Computed values

Q: What does r2SCAN with HSE06 band edges give for Mg_Y in Y3CuSiS7 in P63, No. 173 (remark: further charges may be stable)?
A: The emission FWHM at room temperature for electron capture in charge state 0 is 0.33 eV.

Task: estimate the r2SCAN with HSE06 band edges result for Vac_Si in 10H-silicon carbide in P3m1, No. 156 (Wyckoff site 1b, x = 1/3, y = 2/3, z = 0.1).
Answer: emission FWHM at room temperature for electron capture in charge state +2 0.44 eV

Q: What does r2SCAN with HSE06 band edges give for Pm_Ba in barium dititanate (BaTi2O5) in Pnma, No. 62 (remark: further charges may be stable)?
A: The free-to-bound emission linewidth at room temperature (hole capture in charge state 0) is 0.62 eV.

Task: estimate the r2SCAN with HSE06 band edges result for Sb on Ge's site in CaZrGeO5 in P-1.
Answer: free-to-bound emission linewidth at room temperature (hole capture in charge state -1) 0.77 eV

Task: estimate the r2SCAN+rVV10 with HSE06 band edges result for Vac_S in Rb2GeS3 in C2/m, No. 12 (atomic position 4i: 0.39, 0, 0.59) (remark: further charges may be stable).
Answer: emission FWHM at room temperature for electron capture in charge state +1 0.57 eV

Q: What does r2SCAN with HSE06 band edges give for Sb on Sn's site in Cu2ZnSnS4 in I-42m?
A: The free-to-bound emission linewidth at room temperature (hole capture in charge state 0) is 0.24 eV.

Q: What does r2SCAN with HSE06 band edges give for H_i in Pr5Si2O8(SeO3)3F in P-1, No. 2?
A: The free-to-bound emission linewidth at room temperature (hole capture in charge state 0) is 0.87 eV.

Task: estimate the r2SCAN with HSE06 band edges result for As_Te in marcasite-type osmium ditelluride.
Answer: emission FWHM at room temperature for electron capture in charge state 0 0.26 eV

Q: What does r2SCAN with HSE06 band edges give for F on O's site in SrTiSiO5 in C2/c (site 4e at 0 0.06 0.25) (remark: further charges may be stable; Its formation energy is below zero at every Fermi level, so either the crystal takes up this defect in bulk, or a competing phase that would limit it isn't listed)?
A: The free-to-bound emission linewidth at room temperature (hole capture in charge state 0) is 0.74 eV.

Task: estimate the r2SCAN with HSE06 band edges result for interstitial Pr in Pr2O2Te in I4/mmm.
Answer: free-to-bound emission linewidth at room temperature (hole capture in charge state +2) 0.45 eV

Q: What does r2SCAN with HSE06 band edges give for Pm_Ga in GaAlO3 in R32, No. 155 (remark: further charges may be stable)?
A: The emission FWHM at room temperature for electron capture in charge state +1 is 0.83 eV.

Q: What does r2SCAN with HSE06 band edges give for N_O in barium metasilicate (BaSiO3) in R-3m, No. 166 (site multiplicity 9, Wyckoff letter e, coordinates 0.5 0 0)?
A: The emission FWHM at room temperature for electron capture in charge state 0 is 0.75 eV.

Q: What does r2SCAN+rVV10 with HSE06 band edges give for H_i in NbSeCl3 in P2/c, No. 13?
A: The emission FWHM at room temperature for electron capture in charge state +1 is 0.27 eV.

Task: estimate the r2SCAN with HSE06 band edges result for Pd_Li in Li2PdO2 in Immm, No. 71.
Answer: emission FWHM at room temperature for electron capture in charge state +1 0.39 eV

Task: estimate the r2SCAN with HSE06 band edges result for Sb_Te in Ba3Te2O9 in P63/mmc, No. 194.
Answer: emission FWHM at room temperature for electron capture in charge state 0 0.65 eV

Task: estimate the r2SCAN with HSE06 band edges result for Sn on Bi's site in LuBiO3 in C2/c.
Answer: emission FWHM at room temperature for electron capture in charge state 0 0.67 eV

Task: estimate the r2SCAN with HSE06 band edges result for interstitial O in RbDyO2 in R-3m (remark: further charges may be stable).
Answer: free-to-bound emission linewidth at room temperature (hole capture in charge state -2) 0.67 eV

Task: estimate the r2SCAN with HSE06 band edges result for Eu_In in In6WO12 in R-3, No. 148.
Answer: emission FWHM at room temperature for electron capture in charge state +1 0.48 eV

Q: What does r2SCAN with HSE06 band edges give for P_Si in LiGaSi2O6 clinopyroxene in C2/c, No. 15 (remark: The perfect crystal gains by a distortion that a defect or a carrier set off in another calculation, so it is probably unstable at 0 K, and these numbers are for the undistorted form)?
A: The free-to-bound emission linewidth at room temperature (hole capture in charge state 0) is 0.92 eV.

Task: estimate the r2SCAN with HSE06 band edges result for Cr_i in α-silicon nitride (remark: further charges may be stable).
Answer: emission FWHM at room temperature for electron capture in charge state +2 0.66 eV

Q: What does DD-RSH-CAM give for As vacancy in GeAsSe in Pnna?
A: The emission FWHM at room temperature for electron capture in charge state 0 is 0.34 eV.

Task: estimate the r2SCAN with HSE06 band edges result for Cl_O in Mg2HfO4 in C2/m, No. 12 (atomic position 4i: 0.45, 0, 0.21) (remark: further charges may be stable).
Answer: free-to-bound emission linewidth at room temperature (hole capture in charge state 0) 0.76 eV

Q: What does r2SCAN with HSE06 band edges give for Bi_Pb in ordered PbZr0.2Ti0.8O3 in Cmm2, No. 35 (site multiplicity 4, Wyckoff letter e, coordinates 0 0.2 -0.01) (remark: further charges may be stable)?
A: The free-to-bound emission linewidth at room temperature (hole capture in charge state 0) is 0.55 eV.

Task: estimate the r2SCAN with HSE06 band edges result for Vac_O in CeHf3O8 in P-1, No. 2 (atomic position 2i: 0.07, 0.98, 0.62) (remark: further charges may be stable).
Answer: free-to-bound emission linewidth at room temperature (hole capture in charge state +1) 0.39 eV

Task: estimate the r2SCAN+rVV10 with HSE06 band edges result for Cd_i in ordered Cd0.75Zn0.25Te in I-42m, No. 121 (remark: further charges may be stable).
Answer: free-to-bound emission linewidth at room temperature (hole capture in charge state +1) 0.31 eV

Task: estimate the r2SCAN with HSE06 band edges result for Vac_Al in α-aluminum fluoride.
Answer: emission FWHM at room temperature for electron capture in charge state -2 0.96 eV

Task: estimate the r2SCAN with HSE06 band edges result for Vac_Te in La2Ag2O2TeSe in P4mm, No. 99.
Answer: emission FWHM at room temperature for electron capture in charge state +1 0.36 eV

Task: estimate the r2SCAN with HSE06 band edges result for Sc on Hf's site in Ca2Al2Hf2O9 in Pbcn.
Answer: emission FWHM at room temperature for electron capture in charge state 0 0.73 eV

Q: What does HSE give for B on Si's site in Si(CN2)2 in Pn-3m (remark: further charges may be stable; The perfect crystal gains by a distortion that a defect or a carrier set off in another calculation, so it is probably unstable at 0 K, and these numbers are for the undistorted form)?
A: The emission FWHM at room temperature for electron capture in charge state 0 is 0.70 eV.

Q: What does r2SCAN with HSE06 band edges give for Cl_O in pyrochlore bismuth platinate (frac. coords [0.42, 0.12, 0.12], Wyckoff symbol 48f) (remark: further charges may be stable)?
A: The free-to-bound emission linewidth at room temperature (hole capture in charge state 0) is 0.35 eV.

Task: estimate the r2SCAN with HSE06 band edges result for Ti_Mg in Cu2MgTiS4 in I-42m, No. 121.
Answer: emission FWHM at room temperature for electron capture in charge state +2 0.20 eV

Task: estimate the r2SCAN with HSE06 band edges result for Li_Ca in K2NiF4-type dicalcium silicate (remark: further charges may be stable).
Answer: emission FWHM at room temperature for electron capture in charge state 0 0.72 eV